Simulation summary

[r²SCAN] BiCuTe2 [R3m]: unit-cell volume (hexagonal axes) = 364.0 Å³, number of atoms in the cell = 12, volume per atom = 30.33 Å³
[rigid-ion Morse (force field)] GeO2 [I41/amd]: volume of the conventional unit cell (Z = 4) = 122.3 Å³, volume per atom = 10.19 Å³
[BEEF-vdW] zirconium molybdenum germanide Zr4MoGe3 [I4/mcm]: volume of the unit cell = 597.7 Å³, number of formula units Z = 4
[DFT-LDA] PtSSe [C2/m]: unit cell volume = 243.9 Å³, number of atoms in the cell = 12
[r²SCAN] LuPt2Al [P63/mmc]: cell volume V = 143.5 Å³, number of atoms in the cell = 8
[r²SCAN] AcPtBi [Pnma]: unit cell volume (12 atoms) = 344.4 Å³
[r²SCAN] Zn5Sb4O15 [P3c1]: unit cell volume (48 atoms) = 522.7 Å³
[GGA-PBEsol] Nb3Mo2CrC2N4 [Cm]: unit cell volume = 242.6 Å³, number of formula units Z = 2